{"formula": "Mg2Ta2FeCoIr2", "sg": "P-4m2", "xc": "r²SCAN", "cell volume (8 atoms) [Å³]": 117.8}
{"formula": "CuNiCo", "sg": "P3m1, No. 156", "xc": "EAM (force field)", "cell volume [Å³]": 33.78, "number of formula units Z": 1}
{"formula": "SbAs", "sg": "R3m, No. 160", "xc": "CHGNet 0.3.0 (machine-learned potential)", "cell volume (hexagonal axes) [Å³]": 172.8, "number of formula units Z": 3, "volume per atom [Å³]": 28.79}
{"formula": "AlW8", "sg": "I4/mmm, No. 139", "xc": "r²SCAN", "cell volume (18 atoms) [Å³]": 283.7}
{"formula": "InYGe2O7", "sg": "C2, No. 5", "xc": "GGA-PBEsol", "cell volume [Å³]": 294.8, "number of atoms in the cell": 22}
{"formula": "rock-salt ZnTe", "sg": "Fm-3m", "xc": "r²SCAN", "cell volume [Å³]": 186.9, "number of atoms in the cell": 8}
{"formula": "Ru2MnSe5", "sg": "P21, No. 4", "xc": "r2SCAN+rVV10", "cell volume (Z = 10) [Å³]": 1511}
{"formula": "Fe4SrO7", "sg": "P-31c, No. 163", "xc": "r2SCAN+U", "cell volume [Å³]": 309.8, "number of atoms in the cell": 24}
{"formula": "As2O2S", "sg": "C2/c, No. 15", "xc": "r²SCAN", "remark": "doubtful: it relaxed to a cell whose proportions differ from the given one's by over 8%", "cell volume [Å³]": 414.6, "number of formula units Z": 4}
{"formula": "2H-WSSe", "xc": "PBE+D3(BJ)", "cell volume (Z = 2) [Å³]": 111.4, "volume per atom [Å³]": 18.56}
{"formula": "2H delafossite AlCuO2", "xc": "GGA-PBEsol", "cell volume [Å³]": 79.36, "number of formula units Z": 2}
{"formula": "TaCaBa2S6", "sg": "C2/m, No. 12", "xc": "r²SCAN", "cell volume (Z = 2) [Å³]": 517.8}
{"formula": "AlNi4Pt2Ge5", "sg": "I4/mmm, No. 139", "xc": "GGA-PBEsol", "cell volume [Å³]": 320.5, "number of formula units Z": 2, "volume per atom [Å³]": 13.35}
{"formula": "antiperovskite MgCo3C", "xc": "HSEsol", "remark": "doubtful", "cell volume (Z = 1) [Å³]": 54.37}
{"formula": "FeCeC2", "sg": "Cc, No. 9", "xc": "PET-OMat-S (machine-learned potential)", "cell volume [Å³]": 203.1, "number of formula units Z": 4}
{"formula": "Pd3In", "sg": "Fmmm", "xc": "vdW-DF3-opt2", "cell volume [Å³]": 256.2, "number of atoms in the cell": 16}
{"formula": "TaTiBa2O6", "sg": "Fm-3m, No. 225", "xc": "DFT-LDA", "cell volume (Z = 4) [Å³]": 507.8}
{"formula": "SrTa2S6", "sg": "P-31m", "xc": "r²SCAN", "cell volume (9 atoms) [Å³]": 224.4}
{"formula": "CdMg3F8", "sg": "C2/m, No. 12", "xc": "WC", "cell volume [Å³]": 292.3, "number of atoms in the cell": 24}
{"formula": "xanthoconite Ag3AsS3", "xc": "DFT-LDA", "cell volume [Å³]": 1103, "number of formula units Z": 8}
{"formula": "WTiC2", "sg": "R-3m, No. 166", "xc": "GGA-PBE", "cell volume (hexagonal axes) [Å³]": 123.2, "number of atoms in the cell": 12, "volume per atom [Å³]": 10.27}
{"formula": "Mg2RbBO3Br2", "sg": "R32, No. 155", "xc": "DFT-LDA", "cell volume (hexagonal axes) [Å³]": 626.9, "number of formula units Z": 3}
{"formula": "In3Y2Cd3", "sg": "P-6m2, No. 187", "xc": "GGA-PBEsol", "cell volume (8 atoms) [Å³]": 206.0}
{"formula": "Mn3Rh4Sb", "sg": "I4/mmm", "xc": "r²SCAN", "cell volume [Å³]": 234.9, "number of formula units Z": 2}
{"formula": "K2AlGaTe4", "sg": "I-42m", "xc": "GGA-PBEsol", "cell volume [Å³]": 497.1, "number of formula units Z": 2}
{"formula": "AlRuTaTi", "sg": "P4mm, No. 99", "xc": "DFT-LDA", "cell volume (4 atoms) [Å³]": 60.95}
{"formula": "RuNb", "sg": "Pmma, No. 51", "xc": "r²SCAN", "cell volume (Z = 6) [Å³]": 189.6}
{"formula": "IrPtRu2Ni4Si4", "sg": "I4mm", "xc": "rev-vdW-DF2", "cell volume [Å³]": 297.9, "number of formula units Z": 2, "volume per atom [Å³]": 12.41}
{"formula": "FeNiIO6", "sg": "P42nm, No. 102", "xc": "r2SCAN+U", "cell volume (Z = 2) [Å³]": 193.1}
{"formula": "TaRu2Ge", "sg": "I4/mmm", "xc": "PET-OMAD-S (machine-learned potential)", "cell volume (Z = 2) [Å³]": 115.4, "volume per atom [Å³]": 14.43}
{"formula": "δ1-MoN", "xc": "N12", "cell volume (Z = 1) [Å³]": 19.65}
{"formula": "NaK5P2", "sg": "P3m1", "xc": "PBEsol+D3(BJ)", "cell volume [Å³]": 242.9, "number of formula units Z": 1, "volume per atom [Å³]": 30.36}